Computed values

formula & space group & case & functional & volume [Å³ per atom] \\
\hline
trigonal KAsTeO$_6$ & No. 163 & spin polarisation off & r2SCAN & 14.6 \\
monoclinic TaPdF$_6$ & No. 12 & - & rev-vdW-DF2 & 15.2 \\